Crystal & Space group & Case & Theory & Remark & Result & lab value \\
\hline
CaGa2TiO6 & R3 & - & G0W0+BSE & - & binding energy of the lowest Q = 0 exciton 0.972 eV; optical gap (lowest bright exciton) 4.856 eV; index of refraction at 589 nm (excitons included) 2.133 & - \\
CuMgAuO4 & Imma & - & r2SCAN shifted to the HSE06 gap & - & calculated blueshift of the absorption onset from the bandgap 0.45 eV; photon energy at which the direct absorption coefficient reaches 10 μm⁻¹ 2.43 eV; 589 nm absorption coefficient due to k-conserving transitions 6.6 per μm; ideal solar cell efficiency for a 0.5 μm thick absorber with direct absorption only 17.3 % & - \\
C10H10O6 & P-1 & - & HSE06 & - & ion-clamped dielectric constant 2.67; index of refraction 1.63; n_max − n_min 0.332; sub-bandgap reflectance 0.058; electronic contribution to the polarizability 19.1 Å³ per formula unit & - \\
TiCoPtAl & Pmma & - & EAM (force field) & - & volume 14.7 Å³/atom & - \\
Rb2MgMnBr6 & R-3m & - & r2SCAN+U+rVV10 shifted to the HSE06 gap & - & photon energy at which the direct absorption coefficient reaches 1 μm⁻¹ 5.05 eV; calculated blueshift of the absorption onset from the bandgap 0.83 eV; photon energy at which the direct absorption coefficient reaches 10 μm⁻¹ 5.32 eV; 589 nm absorption coefficient due to k-conserving transitions 0.00 per μm; ideal solar cell efficiency for a 0.5 μm thick absorber with direct absorption only 0.0 % & - \\
ScMnNiSi2 & I-4m2 & - & r²SCAN & - & plasma energy ħω_p 1.93 eV; rms Fermi velocity ⟨v_F²⟩^(1/2) 2.07 ×10⁵ m/s; ρλ 31.2 ×10⁻¹⁶ Ω m²; minimum plasma energy ħω_p 1.79 eV; highest plasma frequency ωp in any direction 2.17 eV; ρλ product along the best axis 24.7 ×10⁻¹⁶ Ω m² & - \\
high-temperature monoclinic bismuth orthophosphate & - & substitutional Mg on the Bi site & r2SCAN with HSE06 band edges & further charges may be stable & trap level Et − Ev (0/-1) 1.22 eV; trap depth Ec − Et (0/-1) 4.07 eV & - \\
NH4InBr4 & I41/a & - & r2SCAN+rVV10 & - & ΔE_hull 8 meV atom⁻¹; cohesive energy (E_coh) 3.03 eV per atom; volumetric mass density 3.54 g cm⁻³ & - \\
BiAlTeO6 & P312 & - & HSE06 & - & calculated energy band gap 3.88 eV & - \\
CoNiPt2 & P4/mmm & - & r²SCAN & - & B0 228 GPa & - \\
TiSi2(010) (Cmcm)/tetragonal BaMoO4(001) & - & - & r2SCAN+rVV10 & - & shortest nearest-neighbor distance across the interface 1.89 angstrom; interface dipole (ID) 0.33 eV & - \\
RhFeNi2O6 & R3 & R3 chemical order, 75% hetero-pairs & vdW-DF2 & doubtful: it includes the strain energy of another functional's geometry & energy difference ΔE with respect to the R3 arrangement having 100% dissimilar-atom pairs -6.237 meV atom⁻¹ & - \\
SrPdIrO6 & P-31c & - & r2SCAN and HSE06 & - & static dielectric constant κ 13.7 & - \\
Ta2VPt & P42/mmc & - & r²SCAN & - & Re(ε) at 633 nm -1.8; imaginary permittivity ε″ at 633 nm 34 & - \\
cubic rubidium tetrahydridoborate & F-43m & - & rVV10 & - & rigidity modulus μ of the isotropic aggregate 8.82 GPa; polycrystalline Young's modulus E 22.4 GPa; isotropic Poisson's ratio 0.271; c11 40.7 GPa; c12 4.2 GPa; c13 4.2 GPa & - \\
KSF5 & Pnma & - & r2SCAN shifted to the HSE06 gap & - & refractive index in the long-wavelength limit 1.50; ion-clamped dielectric constant 2.26; optical constant n at 589 nm 1.51; optical anisotropy Δn in the long-wavelength limit 0.120; refractive-index anisotropy at 589 nm 0.127; Vd 57 & - \\
Nb6AlBi & Pm-3 & - & r²SCAN & - & lowest q = 0 optical phonon frequency ν_opt (minus sign if imaginary) 95.14 cm⁻¹ & - \\
RbMnOsO6 & P312 & - & r²SCAN & - & mean Bader atomic volume of rubidium 27.1 Å3; mean Bader atomic volume of manganese 6.7 Å3; mean Bader atomic volume of osmium 9.8 Å3; mean Bader atomic volume of oxygen 14.9 Å3 & - \\
Cu2GeSTe2 & Cm & neutral Cu-on-Ge antisite defect, calculated in a cell of 30 atoms & r²SCAN & - & mean outward relaxation of the nearest neighbours around the defect -0.063 angstrom; max. displacement of host atoms 0.162 angstrom & - \\
MnFeTi(PO4)3 & R3c & - & r2SCAN+U & - & maximum phonon wavenumber 1254 cm⁻¹; ωLO,max at Γ 1254 cm⁻¹; mean phonon frequency 487 cm⁻¹; Debye temp. (from avg. phonon frequency) 933 K; largest frequency gap in the phonon band structure 235 cm⁻¹; zero-point energy correction 90.5 meV atom⁻¹ & - \\
Zn2Sn2Sb3P & C2 & - & r2SCAN+rVV10 & - & maximum phonon wavenumber 328 cm⁻¹; ωLO,max at Γ 328 cm⁻¹; mean phonon frequency 150 cm⁻¹; Debye temp. (from avg. phonon frequency) 287 K; largest frequency gap in the phonon band structure 98 cm⁻¹; zero-point energy correction 27.8 meV atom⁻¹ & - \\
tetragonal Ba2YCu3O6 & P4/mmm & (103) surface, ending in O over O and O, from the bulk band edges & HSE06 & - & CBM depth below vacuum 2.96 eV & - \\
C49 ZrSi2(010)/monoclinic HfO2(10-1) & - & - & r2SCAN+rVV10 & - & shortest nearest-neighbor distance across the interface 1.89 angstrom; interface dipole (ID) 1.06 eV & - \\
cubic CdF2(110)/orthorhombic La3TaO7(001), coincidence cell 2 & - & - & r2SCAN+rVV10 & - & work of separation 1.86 J m⁻²; shortest nearest-neighbor distance across the interface 2.24 angstrom; interface dipole (ID) 1.40 eV & - \\
Y1.5In0.5O3 & Ia-3 & random alloy & r²SCAN & - & formation energy per atom -3.34 eV per atom & - \\
Mg5ZnO6 & C2/m & - & r²SCAN & - & energy offset between the first and second valence bands 0.25 eV & - \\
Zr2CuIn3 & Cm & - & r²SCAN & - & interband ε2 at 3 eV 18; interband ε2 at 5 eV 14 & - \\
SrAuSi3 & I4mm & - & PBE0 & - & formation energy per atom -0.33 eV per atom & - \\
Rb2MgSn & Cmcm & - & r²SCAN & - & ΔE_hull 0.0 meV atom⁻¹; cohesive energy (E_coh) 1.85 eV per atom; volumetric mass density 3.01 g cm⁻³; ΔEf with SOC -0.234 eV per atom & - \\
chromium diboride (0001) & P6_3/mmc & B-terminated, with B beneath & r²SCAN & - & electron work function 5.47 eV & CrB2 (P6/mmm): work function 3.18 eV \\
cubic potassium antimony hexafluoride & - & F vacancy, at the allowed chemical potentials that minimize its formation energy & r2SCAN with HSE06 band edges & By its imaginary polar vibration the perfect crystal would distort at 0 K, and these numbers are for the undistorted form & formation energy in the +1 charge state with the Fermi level at the valence band maximum -3.29 eV; formation energy in the 0 charge state with the Fermi level at the valence band maximum 1.28 eV; formation energy in the -1 charge state with the Fermi level at the valence band maximum 6.88 eV & - \\
Fe2Co5Ni5 & C2/m & neutral Fe-on-Ni antisite defect (next to 5 Co, 3 Fe and 4 Ni), 36-atom host supercell, chemical potentials taken from the elemental phases & r²SCAN & - & energy of formation 0.11 eV & - \\